Crystal & Space group & Functional & Result \\
\hline
Ru$_4$Al & I4/m, No. 87 & DFT-r2SCAN & volume of the unit cell 136.9 Å³; number of atoms in the cell 10 \\
SrBNCl$_2$ & P-3m1, No. 164 & r²SCAN+rVV10 & volume of the unit cell (40 atoms) 843.6 Å³ \\